DFT results

GaNa₄Rh₃S₈ (space group R3̄m, #166) by r2SCAN+SOC => valence-band spin splitting 0.00 meV, linear-in-k valence-band spin-splitting parameter 0.00 eV Å, SOC-induced conduction-band spin splitting 0.00 meV, spin-splitting strength α in the conduction band 0.00 eV Å
AgIn₂PSe₂ (space group I4̄m2, #119) by r2SCAN+SOC => valence-band spin splitting 0.00 meV, SOC-induced conduction-band spin splitting 0.00 meV, spin-splitting strength α in the conduction band 0.14 eV Å
BiCa₂Cs₂Sb (space group P4mm, #99) by r2SCAN+SOC => valence-band spin splitting 0.00 meV, SOC-induced conduction-band spin splitting 0.00 meV
S₈Sb₃TiTl₃ (space group R3̄m, #166) by r2SCAN+SOC => valence-band spin splitting 0.00 meV, linear-in-k valence-band spin-splitting parameter 0.00 eV Å, SOC-induced conduction-band spin splitting 0.00 meV, spin-splitting strength α in the conduction band 0.00 eV Å
Li8Sb2Se (space group Immm) by r2SCAN+SOC => valence-band spin splitting 0.00 meV, linear-in-k valence-band spin-splitting parameter 0.00 eV Å, SOC-induced conduction-band spin splitting 0.00 meV, spin-splitting strength α in the conduction band 0.00 eV Å
C₁₀H₁₂N₂O₁₀Zn₂ (space group P2₁/c, #14) by r2SCAN+SOC => valence-band spin splitting 0.00 meV, linear-in-k valence-band spin-splitting parameter 0.00 eV Å, SOC-induced conduction-band spin splitting 0.00 meV, spin-splitting strength α in the conduction band 0.00 eV Å
AsBr₆KLi₂ (space group R3̄, #148) by r2SCAN+SOC => valence-band spin splitting 0.00 meV, linear-in-k valence-band spin-splitting parameter 0.00 eV Å, SOC-induced conduction-band spin splitting 0.00 meV, spin-splitting strength α in the conduction band 0.00 eV Å
Br₆KTl₅ (space group C2/m, #12) by r2SCAN+SOC => valence-band spin splitting 0.00 meV, linear-in-k valence-band spin-splitting parameter 0.00 eV Å, SOC-induced conduction-band spin splitting 0.00 meV, spin-splitting strength α in the conduction band 0.00 eV Å
HgLiPS₄ (space group I4̄, #82) by r2SCAN+SOC => valence-band spin splitting 0.00 meV, linear-in-k valence-band spin-splitting parameter 0.11 eV Å, SOC-induced conduction-band spin splitting 0.00 meV
AlO₆PtTa (space group P4₂nm, #102) by r2SCAN+SOC => valence-band spin splitting 0.00 meV, SOC-induced conduction-band spin splitting 0.00 meV, spin-splitting strength α in the conduction band 0.05 eV Å
CdZnSeS (space group P3m1) by r2SCAN+SOC => valence-band spin splitting 0.00 meV, SOC-induced conduction-band spin splitting 0.00 meV
alpha-lithium uranyl phosphate by r2SCAN+SOC => valence-band spin splitting 0.00 meV, linear-in-k valence-band spin-splitting parameter 0.00 eV Å, SOC-induced conduction-band spin splitting 0.00 meV, spin-splitting strength α in the conduction band 0.00 eV Å
Br₆Fr₂InK (space group Fm3̄m, #225) by r2SCAN+SOC => valence-band spin splitting 0.00 meV, linear-in-k valence-band spin-splitting parameter 0.00 eV Å, SOC-induced conduction-band spin splitting 0.00 meV, spin-splitting strength α in the conduction band 0.00 eV Å
At₂Cs₄O (space group I4/mmm, #139) by r2SCAN+SOC => valence-band spin splitting 0.00 meV, linear-in-k valence-band spin-splitting parameter 0.00 eV Å, SOC-induced conduction-band spin splitting 0.00 meV, spin-splitting strength α in the conduction band 0.00 eV Å
monopotassium cyanamide (space group P2₁2₁2₁, #19) by r2SCAN+SOC => valence-band spin splitting 0.00 meV, SOC-induced conduction-band spin splitting 0.00 meV
LiPS₄Tl₂ (space group Fddd, #70) by r2SCAN+SOC => valence-band spin splitting 0.00 meV, linear-in-k valence-band spin-splitting parameter 0.00 eV Å, SOC-induced conduction-band spin splitting 0.00 meV, spin-splitting strength α in the conduction band 0.00 eV Å
CdHgI₂ (space group R3m, #160) by r2SCAN+SOC => valence-band spin splitting 6 meV, SOC-induced conduction-band spin splitting 28 meV, spin-splitting strength α in the conduction band 0.38 eV Å
Br₂F₄KSb (space group P4₂/m, #84) by r2SCAN+SOC => valence-band spin splitting 0.00 meV, linear-in-k valence-band spin-splitting parameter 0.00 eV Å, SOC-induced conduction-band spin splitting 0.00 meV, spin-splitting strength α in the conduction band 0.00 eV Å
HfO₈Se₂ (space group P3̄m1, #164) by r2SCAN+SOC => valence-band spin splitting 0.00 meV, linear-in-k valence-band spin-splitting parameter 0.00 eV Å, SOC-induced conduction-band spin splitting 0.00 meV, spin-splitting strength α in the conduction band 0.00 eV Å
C₆H₂Cl₃I (space group P2₁/c, #14) by r2SCAN+SOC => valence-band spin splitting 0.00 meV, linear-in-k valence-band spin-splitting parameter 0.00 eV Å, SOC-induced conduction-band spin splitting 0.00 meV, spin-splitting strength α in the conduction band 0.00 eV Å
Ag₅BF₈ (space group I4̄, #82) by r2SCAN+SOC => valence-band spin splitting 80 meV, linear-in-k valence-band spin-splitting parameter 0.26 eV Å, SOC-induced conduction-band spin splitting 0.00 meV
CsK2Sb2Br9 (space group P-3m1) by r2SCAN+SOC => valence-band spin splitting 0.00 meV, linear-in-k valence-band spin-splitting parameter 0.00 eV Å, SOC-induced conduction-band spin splitting 0.00 meV, spin-splitting strength α in the conduction band 0.00 eV Å
BBaBiSe₄ (space group C2/m, #12) by r2SCAN+SOC => valence-band spin splitting 0.00 meV, linear-in-k valence-band spin-splitting parameter 0.00 eV Å, SOC-induced conduction-band spin splitting 0.00 meV, spin-splitting strength α in the conduction band 0.00 eV Å
InLiPdTh (space group F4̄3m, #216) by r2SCAN+SOC => valence-band spin splitting 0.00 meV, linear-in-k valence-band spin-splitting parameter 0.22 eV Å, SOC-induced conduction-band spin splitting 0.00 meV
Ba₂CaCrN₄ (space group Pmmn, #59) by r2SCAN+SOC => valence-band spin splitting 0.00 meV, linear-in-k valence-band spin-splitting parameter 0.00 eV Å, SOC-induced conduction-band spin splitting 0.00 meV, spin-splitting strength α in the conduction band 0.00 eV Å
La2NI3 (space group C2/m) by r2SCAN+SOC => valence-band spin splitting 0.00 meV, linear-in-k valence-band spin-splitting parameter 0.00 eV Å, SOC-induced conduction-band spin splitting 0.00 meV, spin-splitting strength α in the conduction band 0.00 eV Å
C14H10N2O9Zn (space group C2/c) by r2SCAN+SOC => valence-band spin splitting 0.00 meV, linear-in-k valence-band spin-splitting parameter 0.00 eV Å, SOC-induced conduction-band spin splitting 0.00 meV, spin-splitting strength α in the conduction band 0.00 eV Å
Ca4As2S (space group I-42d) by r2SCAN+SOC => valence-band spin splitting 0.00 meV, SOC-induced conduction-band spin splitting 0.00 meV
barium fluorogermanate (space group R3̄m, #166) by r2SCAN+SOC => valence-band spin splitting 0.00 meV, linear-in-k valence-band spin-splitting parameter 0.00 eV Å, SOC-induced conduction-band spin splitting 0.00 meV, spin-splitting strength α in the conduction band 0.00 eV Å
NbNi₂Sn₂Y (space group Pmn2₁, #31) by r2SCAN+SOC => valence-band spin splitting 0.00 meV, linear-in-k valence-band spin-splitting parameter 0.09 eV Å, SOC-induced conduction-band spin splitting 14 meV, spin-splitting strength α in the conduction band 0.40 eV Å
C₆Fr₂IrLiN₆ (space group Fm3̄m, #225) by r2SCAN+SOC => valence-band spin splitting 0.00 meV, linear-in-k valence-band spin-splitting parameter 0.00 eV Å, SOC-induced conduction-band spin splitting 0.00 meV, spin-splitting strength α in the conduction band 0.00 eV Å
CsHgAlF6 (space group Imma) by r2SCAN+SOC => valence-band spin splitting 0.00 meV, linear-in-k valence-band spin-splitting parameter 0.00 eV Å, SOC-induced conduction-band spin splitting 0.00 meV, spin-splitting strength α in the conduction band 0.00 eV Å